Simulation summary

Q: What does DFT (r2SCAN) give for the (Co_Ni + Ni_Co) defect complex in Co$_3$NiSi$_8$ (Pm$\bar{3}$m) (charge: 0)?
A: The energy to exchange two nearby atoms is 0.04 eV.

Task: estimate the r2SCAN, Reuss's bound at 300 K result for Y4Ga2O9 (P21/c).
Answer: Reuss bulk modulus at 300 K by r2SCAN 132.2 GPa

Q: What does r2SCAN with HSE06 band edges give for silicon substituting for antimony in Sr$_2$RhSbO$_6$ (P2$_1$/c) (at the defect's most favorable μ limit)?
A: The formation energy with Fermi level in mid gap is 2.92 eV.

Task: estimate the DFT (r2SCAN) result for Cu$_3$Ga (P6$_3$/mmc).
Answer: wavelength (dip in reflectance) 500 nm and reflectance (dip in reflectance) 40 %

Task: estimate the DFT-LDA result for a (111)-oriented surface of Cs$_2$TaI$_6$ (Fm$\bar{3}$m) (19.7 Å thick film).
Answer: density of states within about 0.2 eV of the Fermi level 1.064 states/eV per atom

Task: estimate the DFT (r2SCAN) result for Ni$_9$In$_2$Sn (P4/mmm).
Answer: mean Bader basin volume (Ni) 12.1 Å³, mean Bader basin volume (In) 14.1 Å³ and mean Bader basin volume (Sn) 14.8 Å³

Task: estimate the DFT (r2SCAN) result for Y3Ir2Ga7 (Cmmm).
Answer: unscreened plasma energy of free electrons 4.35 eV, least unscreened plasma energy over polarisations 2.14 eV, lowest plasmon 14.61 eV, plasmonic quality −ε1/ε2 at 633 nm 0.21, sunlight absorbed by an opaque piece 40 % and daylight through a 10 nm film 25 %

Task: estimate the DFT (r2SCAN) result for AgAuCuSbS4 (P222) (remark: without LO-TO splitting).
Answer: highest zone-center phonon 368 cm⁻¹

Task: estimate the DFT (r2SCAN) result for Bi$_2$Ge$_2$Te$_5$ (R3m).
Answer: r2SCAN gap without the coupling 0.39 eV

Task: estimate the r2SCAN+rVV10 result for Ba$_2$SiTe$_2$Se$_2$ (P2$_1$/m).
Answer: electron mass (at 2° from c) 0.33 m_e, electron mass (along b) 1.2 m_e and electron mass (at 2° from the normal to the bc plane) 5.8 m_e

Q: What does r2SCAN+rVV10 give for Fm-3m Pd(111) on R-3m Bi2Te3(0001)?
A: The shortest distance across is 2.56 Å.

Task: estimate the DFT (r2SCAN) result for TiCoGa5 (P4/mmm).
Answer: plasma energy (a) 5.3 eV and plasma energy (c) 3.6 eV